formula & space group & theory & cell volume per atom [Å3/atom] \\
\hline
CsSr2LaNi8P8 & P4/nmm, no. 129 & GGA-PBEsol & 16.9 \\